DFT results

formula & space group & theory & result & observed \\
\hline
Li$_{6}$O(AsO$_{4}$)Br & F$\bar{4}$3m & HSE06 & theoretical minimum direct band gap 5.65 eV & - \\
Rb$_{2}$Na$_{2}$BaBi$_{2}$ & R$\bar{3}$m & HSE06 & theoretical minimum direct band gap 0.77 eV; theoretical electronic band gap E$_{g}$ with SOC included 0.09 eV; theoretical lowest direct energy gap with spin–orbit effects 0.23 eV & - \\
K$_{3}$Np$_{2}$O$_{5}$F$_{2}$ & I4/mmm & HSE06 & theoretical minimum direct band gap 2.63 eV & - \\
ilmenite NaBiO$_{3}$ & - & LAK & theoretical minimum direct band gap 1.77 eV & - \\
RbNaTeF$_{6}$ & P312 & HSE06 & theoretical minimum direct band gap 5.39 eV; theoretical electronic band gap E$_{g}$ with SOC included 5.14 eV; theoretical lowest direct energy gap with spin–orbit effects 5.24 eV & - \\
SrAlTaO$_{5}$ & C2/c & HSE06 & theoretical minimum direct band gap 5.67 eV; theoretical density 5.86 g/cm3; E$_{compound}$ − E$_{competing}$ phases -5 meV atom⁻¹ & - \\
HgGaPaO5 & C2/c & HSE06 & theoretical minimum direct band gap 3.86 eV; theoretical electronic band gap E$_{g}$ with SOC included 3.63 eV; theoretical lowest direct energy gap with spin–orbit effects 3.77 eV & - \\
In3GaO6 & Cmc21 & HSE06 & theoretical minimum direct band gap 2.24 eV; theoretical electronic band gap E$_{g}$ with SOC included 2.25 eV & - \\
zinc-blende GaSb & F-43m & GW (G₀W₀@r²SCAN) & theoretical minimum direct band gap 0.92 eV; quasiparticle renormalization factor Z at the VBM 0.76; quasiparticle weight at the conduction band minimum 0.77; theoretical electronic band gap E$_{g}$ with SOC included 0.70 eV; theoretical lowest direct energy gap with spin–orbit effects 0.70 eV & band gap 0.7 eV (ZnS type, 298 K), band gap 0.72 eV (sphalerite, at Γ) \\
K$_{3}$GaO$_{3}$ & C2/m & HSE06 & theoretical minimum direct band gap 4.33 eV & - \\
RbCd$_{2}$PuCl$_{8}$ & P$\bar{1}$ & HSE06 & theoretical minimum direct band gap 3.64 eV & - \\
Tl$_{3}$RuBr$_{7}$ & P1 & HSE06 & theoretical minimum direct band gap 1.44 eV & - \\